First-principles data

Q: What does PBEsol give for As4B3Ga (P-43m)?
A: The bulk modulus K is 115 GPa.

Q: What does r2SCAN+rVV10 give for Br2O2U (Pnma)?
A: The bulk modulus K is 32 GPa.

Q: What does PBE give for Pb3ScSe4 (Pm-3m)?
A: The bulk modulus K is 51 GPa.

Task: estimate the PET-OMAD-S (machine-learned potential) result for rock-salt LiCl (Fm-3m) (at 2.5 GPa).
Answer: bulk modulus K 43 GPa
As measured, LiCl (rocksalt, Fm-3m) at ambient pressure has a bulk modulus of 29.8 GPa (293 K).

Task: estimate the PBEsol result for C2VW (P-3m1).
Answer: bulk modulus K 346 GPa

Q: What does PBEsol give for β-F2Pb (P = 5 GPa)?
A: The bulk modulus K is 100 GPa.
Experimentally, F2Pb (β, Fm-3m) at ambient pressure has a bulk modulus of 60.7 GPa.

Task: estimate the r2SCAN result for CLu2Th3 (R-3m).
Answer: bulk modulus K 62 GPa

Task: estimate the r2SCAN+rVV10 result for Hg2CdZnPo4 (I-42m).
Answer: bulk modulus K 34 GPa

Task: estimate the PET-OMAD-S (machine-learned potential) result for fcc Au (P = 1.5 GPa).
Answer: bulk modulus K 168 GPa
When Au (Fm-3m) at ambient pressure is measured, the bulk modulus is 169 GPa (polycrystal, hard-drawn).

Q: What does PBEsol give for KO2Tl (R-3m)?
A: The bulk modulus K is 83 GPa.

Task: estimate the PET-OMAD-S (machine-learned potential) result for SrHCl (P4/nmm).
Answer: bulk modulus K 42 GPa

Q: What does PBEsol give for delta-NTi?
A: The bulk modulus K is 300 GPa.
As measured, it has a bulk modulus of 288 GPa (rock salt (B1)).

Q: What does PBEsol give for Mo2Ta (I4/mmm)?
A: The bulk modulus K is 259 GPa.

Q: What does PBEsol give for Ga2Y (P6/mmm)?
A: The bulk modulus K is 82 GPa.

Task: estimate the r2SCAN result for CoGeW (Pnma) (treated as non-magnetic).
Answer: bulk modulus K 239 GPa

Task: estimate the PBEsol result for CdSSe2Zn2 (I-4m2).
Answer: bulk modulus K 64 GPa

Q: What does PET-OMAD-S (machine-learned potential) give for RhRu (P4/mmm)?
A: The bulk modulus K is 299 GPa.

Q: What does PBEsol give for CGe2Si (P-4m2)?
A: The bulk modulus K is 111 GPa.

Q: What does PET-OMAD-S (machine-learned potential) give for hcp Mg (P6_3/mmc)?
A: The bulk modulus K is 35 GPa.
In experiments on it, the bulk modulus is 35.4 GPa (300 K).

Q: What does r2SCAN give for CoNiO2 (R-3m)?
A: The bulk modulus K is 208 GPa.

Task: estimate the PET-MAD-S 1.6 (machine-learned potential) result for PbSi6Sn (R3m) (lattice parameters set to SnGeSi6 values).
Answer: bulk modulus K 96 GPa

Q: What does PBE give for zinc-blende AsIn?
A: The bulk modulus K is 48 GPa.
Experiment gives it a bulk modulus of 60 GPa (zincblende).

Task: estimate the r2SCAN result for Gd2Ni3B3C2 (P4/nmm).
Answer: bulk modulus K 178 GPa

Task: estimate the PBEsol result for B1 SSr (P = 8 GPa).
Answer: bulk modulus K 86 GPa
In the lab, SSr (Fm-3m) at ambient pressure shows a bulk modulus of 58 GPa.